Computed values

[r2SCAN] ZnCu2Sr (space group Pmmn, orthorhombic): colour CIELAB (L*) = 87, colour CIELAB (a*) = 0.00, colour CIELAB (b*) = 9, colour CIELAB (C*) = 9